Q: What does r2SCAN give for a full-Heusler ScPd₂Pb(110) slab (4.7 Å thick film)?
A: The surface energy γ is 0.95 J m-2.

Q: What does r²SCAN+rVV10 give for a molybdenum(IV) telluride(0001) slab (space group P6̄m2) (outermost layer Te, subsurface Mo)?
A: The surface energy γ is 0.12 J m-2.

Task: estimate the r2SCAN result for a TaMo₃(111) slab (space group P4/mmm).
Answer: surface energy γ 3.34 J m-2

Task: estimate the r2SCAN result for the (100) surface of AgIn2 (space group Fm-3m).
Answer: surface energy γ 0.67 J m-2

Task: estimate the r²SCAN+rVV10 result for a lithium zinc orthogermanate(010) slab (space group Pc).
Answer: surface energy γ 1.04 J m-2

Task: estimate the PBEsol result for a La₃Ni₄P₄O₂(109) slab (space group I4/mmm) (non-spin-polarized) (remark: perhaps lowered by a distortion).
Answer: surface energy γ 1.27 J m-2

Q: What does r2SCAN give for a MnRuSn(210) slab (space group Pnma)?
A: The surface energy γ is 1.29 J m-2.

Task: estimate the PBEsol result for a ZrAu₂(100) slab (space group I4/mmm) (3.5 Å thick film).
Answer: surface energy γ 1.88 J m-2

Task: estimate the r2SCAN result for a Rb₂PtC₂(101̄0) slab (space group P3̄m1).
Answer: surface energy γ 0.25 J m-2

Q: What does r²SCAN+rVV10 give for the (210) surface of RbAu (space group F-43m) (remark: may be polar)?
A: The surface energy γ is 0.07 J m-2.

Task: estimate the r2SCAN result for a Li₃Cu₈(111̄) slab (space group P1̄).
Answer: surface energy γ 1.14 J m-2

Q: What does r²SCAN+rVV10 give for a HgSnGeAs₂(107) slab (space group Imma)?
A: The surface energy γ is 0.44 J m-2.

Q: What does MACE-MPA-0 (machine-learned potential) give for a NiCu₂Al(100) slab (space group I4̄m2) (9.1 Å thick film)?
A: The surface energy γ is 1.67 J m-2.

Q: What does HSEsol give for a Ti₂RuCoSi₂(100) slab (space group Pmn2₁) (5.7 Å thick film) (remark: doubtful: it includes the strain energy of another functional's geometry)?
A: The surface energy γ is 2.75 J m-2.

Q: What does r2SCAN give for an AgPdGaO₄(101) slab (space group Imma) (outermost layer half a plane of Ga, subsurface Ag)?
A: The surface energy γ is 1.46 J m-2.

Task: estimate the r²SCAN+rVV10 result for the (100) surface of CsFeSe2 (space group C2/m).
Answer: surface energy γ 0.25 J m-2